When Zn2SnAs2I2 in P-4m2 (temperature: 600, bands: hse06, carriers: electrons, doping: 19) is calculated with strained cells' stresses (r2SCAN+rVV10), the P-wave modulus M as provided to AMSET is 49 GPa.
We ran strained cells' stresses (r2SCAN+rVV10) on cadmium indium selenide (CdIn2Se4) in I-42m and found that its P-wave modulus M as provided to AMSET is 57 GPa.
When cubic antiperovskite Na3HTe (temperature: 900, bands: hse06, carriers: holes, doping: 19) is calculated with strained cells' stresses (r2SCAN), the P-wave modulus M as provided to AMSET is 53 GPa.